Simulation summary

When HfNbC2 (space group P-3m1, No. 164) is calculated with SevenNet-l3i5 (machine-learned potential), the elastic stiffness coefficient c44 is 98.50 GPa, the Poisson's ratio from the Hill-averaged bulk and shear moduli is 0.272, the longitudinal wave speed cL in a polycrystal is 6.733 km/s, the polycrystalline shear wave velocity is 3.766 km/s and the Debye temperature from elastic constants is 536.8 K.

We ran r²SCAN+rVV10 on Lu2AgCuSe4 (space group P2/m, No. 10) and found that its mean atomic volume is 22 Å³ per atom.

When CuAu-ordered Al0.5Ga0.5As (space group P-4m2, No. 115) is calculated with hybrid DFT (HSE06), the computed band gap Eg is 1.9 eV.

When the (11-20) GaAl2P3 surface (space group P3m1, No. 156) (film thickness 9.7 Å) is calculated with DFT-PBEsol, the computed lowest direct band-gap energy E_dir is 1.095 eV.

We ran DFT (r2SCAN) on NaO3 (sodium ozonide) (space group Imm2, No. 44) and found that its density is 2.26 g cm⁻³, its energy above the convex hull of competing phases is 32 meV atom⁻¹ and its crystal binding energy relative to isolated atoms is 3.02 eV per atom.

When Zr5Ir3H (space group P63/mcm, No. 193) is calculated with DFT (r2SCAN), the computed band gap Eg is 0.0 eV.

We ran r²SCAN, harmonic on LiBeGe (space group P4/nmm) (element: Ge) and found that its lowest zone-center optical phonon frequency from r2SCAN (imaginary modes shown as negative) is 131 1/cm, its highest q = 0 phonon frequency from the analytic part of the r2SCAN dynamical matrix is 434 1/cm, its softest cell-doubling zone-boundary phonon in r2SCAN (imaginary frequencies given as negative) is 65 1/cm, its r2SCAN most negative phonon frequency (0 if no imaginary modes) is 0 1/cm, its ω_max (r2SCAN) is 458 1/cm and its r²SCAN mean phonon frequency is 270 1/cm.

In the lab, GaSb (F-43m) at ambient pressure shows a hole mass of 0.39 m_e (300 K). When cubic gallium antimonide (P = 3 GPa) is calculated with DFT (LDA), the orientationally averaged effective hole mass (harmonic average) is 0.066 m₀.

Experimentally, FeTe2 (Pnnm) has a density of 8.094 g/cm³ (frohbergite, X-ray) and a cohesive energy of 3.02 eV per atom (atomization enthalpy at 298 K, from formation enthalpy). We ran DFT (r2SCAN) on marcasite FeTe2 (space group Pnnm) and found that its density is 8.13 g cm⁻³, its energy above the convex hull of competing phases is 25 meV atom⁻¹ and its crystal binding energy relative to isolated atoms is 3.13 eV per atom.

We ran r²SCAN+rVV10 on PbPtBr6 (space group P42/m, No. 84) and found that its mean atomic volume is 30 Å³ per atom.

When SrMnFeO4 (space group Cc, No. 9) is calculated with DFT (r2SCAN), the density is 4.31 g cm⁻³, the energy above the convex hull of competing phases is 110 meV atom⁻¹ and the crystal binding energy relative to isolated atoms is 5.20 eV per atom.

When CaBeF4 (calcium fluoroberyllate) (space group I41/amd, No. 141) is calculated with hybrid DFT (HSE06), the total magnetic moment per atom is 0.0 μ_B/atom.